DFT results

1. FeCoSn4 intermetallic (I422, tetragonal): r²SCAN DOS near E_F (about ±0.4 eV) 0.523 states/eV per atom, spin polarization ratio near the Fermi energy -23.14 %, highest spin moment of any atom 2.495 Bohr magnetons
2. MnAl2Ga (P63/mmc), spins up-down-up-down: MGGAC DOS near E_F (about ±0.4 eV) 0.431 states/eV per atom, highest spin moment of any atom 2.744 Bohr magnetons